DFT results

crystal  symmetry  functional  result
Sc3CBi  Pm-3m, No. 221  DFT-r2SCAN  cell volume per atom 19.0 Å3/atom
ZrTiCo2  Fm-3m  DFT-r2SCAN  average Bader volume of Zr 13.6 Å^3; average Bader volume of Ti 10.7 Å^3; average Bader volume of Co 17.8 Å^3